Within DFT-HSE06, monoclinic Cs<sub>2</sub>Cd<sub>2</sub>SnTe<sub>4</sub> (space group C2/m, no. 12) is found to have a volume of the unit cell of 702.2 Å³, a number of formula units Z of 2 and a volume per atom of 39.01 Å³.